Computed values

formula; space group; case; method; remark; result
TiZr3Mo2C3; P3m1; -; HSE06; -; calculated band gap 0.00 eV
Sr(OH)Cl·2H2O; P4/nmm, #129; -; r²SCAN+rVV10; -; volume 10.3 Å³/atom
TaFeRhZn; F-43m, #216; -; r2SCAN; -; "interband ε2 (0.5 eV) 65; interband ε2 (0.75 eV) 41; interband ε2 (1 eV) 32; interband ε2 (1.25 eV) 27; interband ε2 (1.5 eV) 24; interband ε2 (2 eV) 22"
HfNbCS; P-6m2, #187; point defect Ta_{Nb}, substituted fraction x = 1/8; r²SCAN+SOC; -; substitution energy 0.24 eV
Ga3AlP2Sb2; P3m1; (11-20) surface, 6.1 Å film; HSE06; -; calculated smallest direct gap 1.028 eV
MgAl2Se4; I-42m, #121; evaluated at temperature T = 600 K; r²SCAN+rVV10; -; "median speed (heat carriers along the best direction) 1.8 km/s; median lifetime (heat carriers along the best direction) 11 ps"
LiICl6; C2/m, #12; -; r²SCAN+rVV10; -; volume 25.3 Å³/atom
Ti3VSi2N2; P-3m1, #164; -; HSE06; doubtful: it includes the strain energy of another functional's geometry; formation energy -1.18 eV/atom
CaAl5; P6/mmm; -; r2SCAN; -; volume 19.7 Å³/atom
Ba2InSbP; P21/m, #11; at a pressure of 1 GPa; r2SCAN; -; volume 35.2 Å³/atom
β-zirconium nitride iodide; -; electron transport; HSE06 + spin-orbit coupling; -; "Seebeck coefficient at 600 K (doping 1e+18 per cm³) -636 μV/K; Seebeck coefficient at 600 K (doping 1e+19 per cm³) -438 μV/K; Seebeck coefficient at 600 K (doping 1e+20 per cm³) -240 μV/K; Seebeck coefficient at 600 K (doping 1e+21 per cm³) -60 μV/K"
Zr3SnO; Cmcm, #63; -; r2SCAN; -; volume 18.2 Å³/atom
ordered CdTe0.8S0.2; R3m, #160; evaluated at temperature T = 300 K; r²SCAN+rVV10; -; "frequency below which heat is carried (50%) 22 cm-1; frequency below which heat is carried (90%) 54 cm-1"
MnGa2Se2S2; P1, #1; -; r2SCAN; -; "elastic constant (C45) -0.3 GPa; elastic constant (C46) 1.0 GPa; elastic constant (C56) -0.3 GPa"
diniobium carbide; Pnma, #62; evaluated at temperature T = 600 K; r2SCAN; "metallic, and in good metals electrons carry most of the heat; by r2SCAN, their part is 20 W/(m K) at 300 K; the lattice part leaves out scattering by electrons, so may be too high"; "lattice thermal conductivity 41 W/(m K); isotopically pure lattice thermal conductivity 41 W/(m K); lattice thermal conductivity in 100 nm grains 24 W/(m K); lattice thermal diffusivity 15 mm²/s; isochoric heat capacity 2.75 MJ/(m³ K); heat capacity weighted anharmonic linewidth percent of frequency 0.28"
titanite-type CaGe2O5; C2/c; Sb on Ge's site, site 4a at 0 0 0; DD-RSH-CAM; -; "transition level above valence band (+1/-1) 5.76 eV; transition level below conduction band (+1/-1) 0.61 eV"
Hf3Rh2PdGaAl2; Amm2; -; r²SCAN+D3(BJ)-ATM+SOC; doubtful: it includes the strain energy of another functional's geometry; formation energy -0.88 eV/atom
chalcopyrite AgGaS2; I-42d; Ga on S's site; r²SCAN with HSE06 band edges; further charges may be stable; "zero phonon line (hole capture at charge 0) 1.24 eV; relaxation energy (hole capture at charge 0) 0.26 eV; mean phonon energy (hole capture at charge 0) 23 meV; lower bound on the Huang Rhys factor (hole capture at charge 0) 10.9; classical barrier to nonradiative capture (hole capture at charge 0) 0.95 eV; emission peak if radiative (hole capture at charge 0) 0.99 eV"
CuAu4Zn2Sn; R-3m, #166; -; r2SCAN; -; "permittivity at 633 nm (ε1) -22; permittivity at 633 nm (ε2) 11"
P213 RhSi(111) deposited on Fm-3m Cu(111); -; -; r²SCAN+rVV10; -; "work of separation 3.35 J/m²; shortest distance across 2.30 Å; contact potential 0.0575 eV"
Ti3Mo5; P4/mmm, #123; biaxially strained by -1.2% in the (110) plane; EAM (force field); -; volume 15.9 Å³/atom
La3Pt2AuIn3; P-62m, #189; -; PBEsol; without LO-TO splitting; highest zone-center phonon frequency 151 cm-1
YPd4Al8; I4/mmm, #139; -; r2SCAN; -; "width of hyperbolic range 0.00 eV; mean interband ε2 from 800 to 2500 nm 33"
Pd3InSb8; R-3, #148; -; r²SCAN+rVV10; -; "interband ε2 (0.5 eV) 38; interband ε2 (0.75 eV) 29; interband ε2 (1 eV) 40; interband ε2 (1.25 eV) 39; interband ε2 (1.5 eV) 36; interband ε2 (2 eV) 33"